Computed values

C$_{8}$H$_{32}$N$_{4}$O$_{16}$P$_{4}$ (space group I$\bar{4}$), at p = 1 GPa / PBEsol+D3 / CBM effective mass 1.10 m₀
GeNb$_{2}$ (space group Pnma) / r2SCAN / degree of elongation of the equilibrium particle shape 1.01 / Wulff shape flatness 1.044 / percentage of total facet area from the dominant form in the equilibrium morphology 28 % / area-averaged γ of the equilibrium crystal shape (ECS) 2.16 J/m2 / ΔE$_{f}$ (5 nm particle) -0.220 eV/atom / sphericity of the equilibrium crystal shape 0.95
MnPt5 (space group Cmmm) / r2SCAN / volume per atom 15.1 A^3/atom
ordered ZnS$_{0.2}$Te$_{0.8}$ (space group R3m), [11$\bar{2}$0]–[0001] shear strain: +2.25% / r2SCAN (remark: without LO-TO splitting) / ω$_{max}$(Γ) 306 1/cm
Ge$_{3}$Y (space group Cmcm) / r2SCAN / % change in a per 1% change in cell volume 0.37 / percent change in lattice parameter b per 1% change in volume 0.34 / linear strain along c (%) per 1% increase in volume 0.29
cubic O$_{3}$Y$_{2}$, complex formed by a missing Y atom and a substitutional Ca impurity at the Y site / HSE06 (remark: the host may rearrange around Ca_Y–v_Y(0); the host may rearrange around Ca_Y–v_Y(-1)) / charge-state transition level (0/-) referenced to the VBM 1.13 eV / charge-state transition level (0/-) under the CBM 4.53 eV
CuInMg$_{2}$S$_{4}$ (space group I$\bar{4}$2m), electron transport / r2SCAN with spin–orbit coupling / 600 K Seebeck coefficient when doped to 1e+18 carriers per cubic centimeter -401 uV/K / 600 K Seebeck coefficient when doped to 1e+19 carriers per cubic centimeter -211 uV/K / 600 K Seebeck coefficient when doped to 1e+20 carriers per cubic centimeter -72 uV/K
La$_{4}$PSSe$_{2}$ (space group P2/m) / r2SCAN+rVV10 / bulk modulus B 78 GPa
AuMg$_{4}$Sc$_{5}$ (space group P4/mmm) / r2SCAN / CIELAB lightness L* 79 / color coordinate a* 1 / color parameter b* 1 / CIE 1976 a,b chroma 1
Heusler AlMnNi$_{2}$ / r2SCAN+rVV10 / volume per atom 11.9 A^3/atom
Mn$_{2}$TiW (space group Fm$\bar{3}$m) / r2SCAN / crystal density 10.89 g/cm^3 / E$_{coh}$ per atom 4.86 eV/atom / electronic density of states at the Fermi level N(E$_{F}$) 0.25 per eV per atom
Lu3Al5O12 (space group Ia-3d), interstitial Al, in the growth that favours it most / r2SCAN with HSE06 band edges (remark: further charges may be stable) / formation energy E$_{f}$ of the defect with charge +3 for a Fermi level at the top of the valence band -7.96 eV / formation energy E$_{f}$ of the defect with charge +2 for a Fermi level at the top of the valence band -3.02 eV / formation energy E$_{f}$ of the defect with charge +1 for a Fermi level at the top of the valence band 2.36 eV
F$_{6}$Rb$_{2}$Th (space group P$\bar{6}$2m), interstitial F / r2SCAN with HSE06 band edges / unpaired electron count at charge +1 0.00 / unpaired electron count at charge 0 1 / unpaired electron count at charge -1 0.00
F$_{9}$Pb$_{3}$Sb (space group P4/nmm) / r2SCAN+rVV10 / ΔE$_{f}$ -2.56 eV/atom
Mg$_{2}$N$_{2}$Zn (space group I4/mmm), p-type carriers / HSE06 with spin–orbit coupling / 900 K Seebeck coefficient when doped to 1e+18 carriers per cubic centimeter 775 uV/K / 900 K Seebeck coefficient when doped to 1e+19 carriers per cubic centimeter 605 uV/K / 900 K Seebeck coefficient when doped to 1e+20 carriers per cubic centimeter 407 uV/K / 900 K Seebeck coefficient when doped to 1e+21 carriers per cubic centimeter 212 uV/K
wurtzite-stannite CdCu$_{2}$Se$_{4}$Si, (010) slab / r2SCAN+rVV10 / surface semi-local DFT electron affinity (EA) 4.18 eV / surface semilocal ionization energy 5.00 eV